At the r2SCAN level, Ni$_{3}$Pb$_{2}$S$_{2}$ in R$\bar{3}$m, no. 166 shows a bulk modulus of 69 GPa. At the PET-OMat-S (machine-learned potential) level, Nd2Ni2GeSi in P-6m2 shows a bulk modulus of 91 GPa.